| Crystal | Symmetry | System | Functional | Remark | Result |
|---|---|---|---|---|---|
| Zr3N4 | Pnma | interstitial Mg | a hydrogen-like model (on r2SCAN's band mass) | a hydrogen-like estimate | distance of the deepest charge transition level from the closer band edge 0.03 eV |
| C5H6CoO4 | P2/c | - | r2SCAN+rVV10 | - | Néel transition temperature 11 K; T_MFA 24 K; Curie-Weiss temperature θ_CW -24 K; energy width of the spin-wave spectrum 4.1 meV; maximum spin wave speed c_max 2.4 km/s; lowest magnon velocity 0.44 km/s |